Computed values

Li8BiMg48Sc7O64 (I4/mmm) | a learned potential, harmonic, on a structure that the potential relaxed and DFT didn't | EZP (ML potential) 73.2 meV/atom | harmonic lattice entropy at 298 K from ML force field phonons 1805 J/(mol K)